DFT results

compound  space group  functional  result
CdIrF6  R-3  PBEsol  elastic stiffness c13 24.38 GPa; elastic stiffness c33 55.35 GPa; elastic stiffness c44 25.70 GPa; maximum local spin moment 0.552 Bohr magnetons; Poisson's ratio (Voigt–Reuss–Hill average) 0.265; aggregate compressional wave velocity V<sub>P</sub> 2.624 km s⁻¹
Zr<sub>2</sub>GaB  R-3m  PBEsol  elastic stiffness c13 90.77 GPa; elastic stiffness c33 136.0 GPa; elastic stiffness c44 83.45 GPa; Poisson's ratio (Voigt–Reuss–Hill average) 0.280; aggregate compressional wave velocity V<sub>P</sub> 5.566 km s⁻¹; isotropic aggregate V<sub>S</sub> 3.075 km s⁻¹
CaRuAl2  P4/mmm  PBEsol  elastic stiffness c13 52.71 GPa; elastic stiffness c33 128.8 GPa; elastic stiffness c44 69.06 GPa; direction-averaged Drude plasma frequency 3.773 eV; intraband plasma energy for polarisation parallel to the basal plane 4.014 eV; c-axis unscreened plasma energy 3.239 eV
RbY<sub>2</sub>TlSe<sub>4</sub>  P-6m2  PBEsol  elastic stiffness c13 26.06 GPa; elastic stiffness c33 74.89 GPa; elastic stiffness c44 24.75 GPa; Poisson's ratio (Voigt–Reuss–Hill average) 0.259; aggregate compressional wave velocity V<sub>P</sub> 3.596 km s⁻¹; isotropic aggregate V<sub>S</sub> 2.050 km s⁻¹
Na<sub>2</sub>InGaSe<sub>4</sub>  I-4  r2SCAN  elastic stiffness c13 26.84 GPa; elastic stiffness c33 24.85 GPa; elastic stiffness c44 16.45 GPa; Poisson's ratio (Voigt–Reuss–Hill average) 0.361; aggregate compressional wave velocity V<sub>P</sub> 3.186 km s⁻¹; isotropic aggregate V<sub>S</sub> 1.487 km s⁻¹
Hf<sub>2</sub>TiSnC<sub>4</sub>  P3m1  PBEsol  elastic stiffness c13 113.9 GPa; elastic stiffness c33 177.6 GPa; elastic stiffness c44 51.42 GPa; Poisson's ratio (Voigt–Reuss–Hill average) 0.357; aggregate compressional wave velocity V<sub>P</sub> 5.206 km s⁻¹; isotropic aggregate V<sub>S</sub> 2.453 km s⁻¹
SrZrAu<sub>2</sub>  P4/mmm  PBEsol  elastic stiffness c13 57.37 GPa; elastic stiffness c33 139.9 GPa; elastic stiffness c44 27.96 GPa; Poisson's ratio (Voigt–Reuss–Hill average) 0.353; aggregate compressional wave velocity V<sub>P</sub> 3.313 km s⁻¹; isotropic aggregate V<sub>S</sub> 1.580 km s⁻¹
Rh<sub>2</sub>PdAl  P4/mmm  HSE06  elastic stiffness c13 205.7 GPa; elastic stiffness c33 258.7 GPa; elastic stiffness c44 138.3 GPa; Poisson's ratio (Voigt–Reuss–Hill average) 0.337; aggregate compressional wave velocity V<sub>P</sub> 5.699 km s⁻¹; isotropic aggregate V<sub>S</sub> 2.829 km s⁻¹
Sc<sub>3</sub>GaAl<sub>2</sub>N<sub>6</sub>  P-3m1  PBEsol  elastic stiffness c13 98.68 GPa; elastic stiffness c33 481.4 GPa; elastic stiffness c44 118.4 GPa; Poisson's ratio (Voigt–Reuss–Hill average) 0.246; aggregate compressional wave velocity V<sub>P</sub> 9.318 km s⁻¹; isotropic aggregate V<sub>S</sub> 5.410 km s⁻¹
NbS<sub>2</sub>H  R3m  HSE06+D3(BJ)  elastic stiffness c13 12.36 GPa; elastic stiffness c33 71.37 GPa; elastic stiffness c44 23.60 GPa; Poisson's ratio (Voigt–Reuss–Hill average) 0.220
SrGaSb  P3m1  BEEF-vdW  elastic stiffness c13 23.92 GPa; elastic stiffness c33 42.16 GPa; elastic stiffness c44 24.47 GPa; Poisson's ratio (Voigt–Reuss–Hill average) 0.285; aggregate compressional wave velocity V<sub>P</sub> 3.290 km s⁻¹; isotropic aggregate V<sub>S</sub> 1.803 km s⁻¹
SrCa<sub>3</sub>S<sub>4</sub>  P4/mmm  HSE06  elastic stiffness c13 23.01 GPa; elastic stiffness c33 126.7 GPa; elastic stiffness c44 32.97 GPa; Poisson's ratio (Voigt–Reuss–Hill average) 0.221; aggregate compressional wave velocity V<sub>P</sub> 6.187 km s⁻¹; isotropic aggregate V<sub>S</sub> 3.705 km s⁻¹